Calculations on Pnma Sn2S3(101) on P21/m HfSe3(001) with r²SCAN+rVV10 with HSE06 band edges yield a valence offset (film less substrate) of 0.412 eV and a conduction offset (film less substrate) of 0.809 eV.